Calculated properties

Cu$_{5}$O$_{2}$(AsO$_{4}$)$_{2}$ in No. 2
functional: r2SCAN
root-mean-square displacement of Cu along one axis at 298 K: 0.099 Å
root-mean-square displacement of As along one axis at 298 K: 0.075 Å
root-mean-square displacement of O along one axis at 298 K: 0.098 Å

YCuSnSe3 in P21/m
functional: r2SCAN
root-mean-square displacement of Y along one axis at 298 K: 0.111 Å
root-mean-square displacement of Cu along one axis at 298 K: 0.148 Å
root-mean-square displacement of Se along one axis at 298 K: 0.114 Å

NaPr(SeO4)2 in P-1
functional: r2SCAN
root-mean-square displacement of Na along one axis at 298 K: 0.164 Å
root-mean-square displacement of Pr along one axis at 298 K: 0.083 Å
root-mean-square displacement of Se along one axis at 298 K: 0.088 Å
root-mean-square displacement of O along one axis at 298 K: 0.122 Å

Sr$_{3}$Ge$_{2}$O$_{7}$ in No. 139
functional: r2SCAN
root-mean-square displacement of Sr along one axis at 298 K: 0.069 Å
root-mean-square displacement of Ge along one axis at 298 K: 0.053 Å
root-mean-square displacement of O along one axis at 298 K: 0.078 Å

AgCrF$_{4}$ in No. 14
functional: r²SCAN+U
root-mean-square displacement of Ag along one axis at 298 K: 0.270 Å
root-mean-square displacement of Cr along one axis at 298 K: 0.084 Å
root-mean-square displacement of F along one axis at 298 K: 0.125 Å

Tl$_{2}$MnHf$_{2}$Se$_{6}$ in No. 12
functional: r²SCAN+rVV10
root-mean-square displacement of Tl along one axis at 298 K: 0.157 Å
root-mean-square displacement of Mn along one axis at 298 K: 0.129 Å
root-mean-square displacement of Hf along one axis at 298 K: 0.103 Å
root-mean-square displacement of Se along one axis at 298 K: 0.102 Å

tetragonal Cs₃MnH₅ in No. 140
functional: r2SCAN
root-mean-square displacement of Cs along one axis at 298 K: 0.182 Å
root-mean-square displacement of Mn along one axis at 298 K: 0.157 Å
root-mean-square displacement of H along one axis at 298 K: 0.248 Å

β-W
functional: r2SCAN
root-mean-square displacement of W along one axis at 298 K: 0.049 Å

HfGe2 in Cmcm
functional: r2SCAN
root-mean-square displacement of Hf along one axis at 298 K: 0.064 Å
root-mean-square displacement of Ge along one axis at 298 K: 0.073 Å

RaPbSi$_{2}$O$_{6}$ in No. 63
functional: r2SCAN
root-mean-square displacement of Ra along one axis at 298 K: 0.090 Å
root-mean-square displacement of Pb along one axis at 298 K: 0.090 Å
root-mean-square displacement of Si along one axis at 298 K: 0.079 Å
root-mean-square displacement of O along one axis at 298 K: 0.120 Å

Er$_{2}$Sn$_{2}$O$_{7}$ pyrochlore
functional: r2SCAN
root-mean-square displacement of Er along one axis at 298 K: 0.074 Å
root-mean-square displacement of Sn along one axis at 298 K: 0.052 Å
root-mean-square displacement of O along one axis at 298 K: 0.075 Å

Er$_{3}$Al$_{2}$ in No. 136
functional: r2SCAN
root-mean-square displacement of Er along one axis at 298 K: 0.092 Å
root-mean-square displacement of Al along one axis at 298 K: 0.093 Å

MgAlF$_{6}$ in No. 225
functional: r2SCAN
root-mean-square displacement of Mg along one axis at 298 K: 0.085 Å
root-mean-square displacement of Al along one axis at 298 K: 0.081 Å
root-mean-square displacement of F along one axis at 298 K: 0.132 Å

ZnMnIrO$_{6}$ in No. 163
functional: r²SCAN+U
root-mean-square displacement of Zn along one axis at 298 K: 0.081 Å
root-mean-square displacement of Mn along one axis at 298 K: 0.060 Å
root-mean-square displacement of Ir along one axis at 298 K: 0.055 Å
root-mean-square displacement of O along one axis at 298 K: 0.073 Å

tetragonal BiAl₂Te₄ in No. 126
functional: r²SCAN+rVV10
root-mean-square displacement of Bi along one axis at 298 K: 0.128 Å
root-mean-square displacement of Al along one axis at 298 K: 0.119 Å
root-mean-square displacement of Te along one axis at 298 K: 0.119 Å

TaRuSb in No. 216
functional: r2SCAN
root-mean-square displacement of Ta along one axis at 298 K: 0.057 Å
root-mean-square displacement of Ru along one axis at 298 K: 0.057 Å
root-mean-square displacement of Sb along one axis at 298 K: 0.061 Å

Ca$_{5}$Sb$_{3}$F in No. 140
functional: r²SCAN+rVV10
root-mean-square displacement of Ca along one axis at 298 K: 0.113 Å
root-mean-square displacement of Sb along one axis at 298 K: 0.099 Å
root-mean-square displacement of F along one axis at 298 K: 0.104 Å

Ba$_{2}$SiSe$_{4}$ in No. 11
functional: r²SCAN+rVV10
root-mean-square displacement of Ba along one axis at 298 K: 0.123 Å
root-mean-square displacement of Si along one axis at 298 K: 0.106 Å
root-mean-square displacement of Se along one axis at 298 K: 0.124 Å

Sr$_{3}$NF$_{3}$ in No. 221
functional: r2SCAN
root-mean-square displacement of Sr along one axis at 298 K: 0.092 Å
root-mean-square displacement of N along one axis at 298 K: 0.084 Å
root-mean-square displacement of F along one axis at 298 K: 0.124 Å

ordered In$_{0.125}$Ga$_{0.875}$Sb in No. 216
functional: r²SCAN+rVV10
root-mean-square displacement of In along one axis at 298 K: 0.116 Å
root-mean-square displacement of Ga along one axis at 298 K: 0.110 Å
root-mean-square displacement of Sb along one axis at 298 K: 0.102 Å

Na2PtO3 in Fddd
functional: r2SCAN
root-mean-square displacement of Na along one axis at 298 K: 0.091 Å
root-mean-square displacement of Pt along one axis at 298 K: 0.054 Å
root-mean-square displacement of O along one axis at 298 K: 0.073 Å

Cr$_{3}$(PO$_{4}$)$_{2}$ in No. 14
functional: r²SCAN+U
root-mean-square displacement of Cr along one axis at 298 K: 0.083 Å
root-mean-square displacement of P along one axis at 298 K: 0.067 Å
root-mean-square displacement of O along one axis at 298 K: 0.088 Å

KTlBr4 in Pnna
functional: r²SCAN+rVV10
root-mean-square displacement of K along one axis at 298 K: 0.196 Å
root-mean-square displacement of Tl along one axis at 298 K: 0.186 Å
root-mean-square displacement of Br along one axis at 298 K: 0.216 Å

Sr4SnS5 in I4
functional: r²SCAN+rVV10
root-mean-square displacement of Sr along one axis at 298 K: 0.098 Å
root-mean-square displacement of Sn along one axis at 298 K: 0.126 Å
root-mean-square displacement of S along one axis at 298 K: 0.103 Å

NaCN2H in Pbcm
functional: r2SCAN
root-mean-square displacement of Na along one axis at 298 K: 0.135 Å
root-mean-square displacement of C along one axis at 298 K: 0.120 Å
root-mean-square displacement of N along one axis at 298 K: 0.139 Å
root-mean-square displacement of H along one axis at 298 K: 0.223 Å

CdBeO2 in I-42d
functional: r2SCAN
root-mean-square displacement of Cd along one axis at 298 K: 0.091 Å
root-mean-square displacement of Be along one axis at 298 K: 0.076 Å
root-mean-square displacement of O along one axis at 298 K: 0.079 Å

CaBiO$_{2}$Cl in No. 11
functional: r2SCAN
root-mean-square displacement of Ca along one axis at 298 K: 0.100 Å
root-mean-square displacement of Bi along one axis at 298 K: 0.096 Å
root-mean-square displacement of O along one axis at 298 K: 0.105 Å
root-mean-square displacement of Cl along one axis at 298 K: 0.138 Å

Sr$_{2}$Cu$_{3}$O$_{5}$ in No. 65
functional: r2SCAN
root-mean-square displacement of Sr along one axis at 298 K: 0.076 Å
root-mean-square displacement of Cu along one axis at 298 K: 0.075 Å
root-mean-square displacement of O along one axis at 298 K: 0.088 Å

TmWO4Cl in P-1
functional: r2SCAN
root-mean-square displacement of Tm along one axis at 298 K: 0.082 Å
root-mean-square displacement of W along one axis at 298 K: 0.079 Å
root-mean-square displacement of O along one axis at 298 K: 0.114 Å
root-mean-square displacement of Cl along one axis at 298 K: 0.125 Å

Ba3CaRhO6 in R-3c
functional: r2SCAN
root-mean-square displacement of Ba along one axis at 298 K: 0.080 Å
root-mean-square displacement of Ca along one axis at 298 K: 0.076 Å
root-mean-square displacement of Rh along one axis at 298 K: 0.061 Å
root-mean-square displacement of O along one axis at 298 K: 0.087 Å

Ti2Ni2SnSb in I-42d
functional: r2SCAN
root-mean-square displacement of Ti along one axis at 298 K: 0.072 Å
root-mean-square displacement of Ni along one axis at 298 K: 0.072 Å
root-mean-square displacement of Sn along one axis at 298 K: 0.068 Å
root-mean-square displacement of Sb along one axis at 298 K: 0.067 Å

Y3VO6 in R-3
functional: r²SCAN+U
root-mean-square displacement of Y along one axis at 298 K: 0.066 Å
root-mean-square displacement of V along one axis at 298 K: 0.063 Å
root-mean-square displacement of O along one axis at 298 K: 0.080 Å